r2SCAN meta-GGA run on Cs2CuCoS2Cl (Cccm, No. 66) finished: magnetic moment = 0.00 μB/formula unit
r2SCAN+SOC run on TiV2NbO8 (P2/m, No. 10) (remark: another spin order may be lower) finished: magnetic moment = 3.00 μB/formula unit